Calculated properties

crystal; symmetry; functional; result
LuLaO3; P3m1; r2SCAN meta-GGA; "unit cell volume 73.02 Å³; number of formula units Z 1; volume per atom 14.60 Å³"
TiS; P-6m2; DFT (PBE); "unit cell volume 29.76 Å³; number of atoms in the cell 2"
ZnRu2V; Fm-3m; PET-OMat-S (machine-learned potential); "unit cell volume 216.9 Å³; number of atoms in the cell 16"
UNi3Pt2; Imm2; r2SCAN meta-GGA; "unit cell volume 176.8 Å³; number of atoms in the cell 12"
InScTi6N2; P4/mmm; DFT (PBEsol); "unit cell volume 146.0 Å³; number of atoms in the cell 10; volume per atom 14.60 Å³"
PbHOBr; P63mc; optB88-vdW; unit cell volume (8 atoms) 165.2 Å³
HgCr2O4; Fd-3m; r²SCAN+U+rVV10; unit cell volume (56 atoms) 651.8 Å³
MgTaAu2; P4/mmm; DFT-LDA; unit cell volume (Z = 1) 65.90 Å³
RbAlAsH; P63mc; HSE06 hybrid DFT; "unit cell volume 186.5 Å³; number of formula units Z 2; volume per atom 23.32 Å³"
AlPt3; R-3m; HSE06 hybrid DFT; "unit cell volume (hexagonal axes) 175.1 Å³; number of atoms in the cell 12"
CdB; P63/mmc; DFT (PBEsol); unit cell volume (Z = 2) 59.28 Å³
Al3AsSb2; P63mc; DFT (PBEsol); "unit cell volume 325.4 Å³; number of atoms in the cell 12"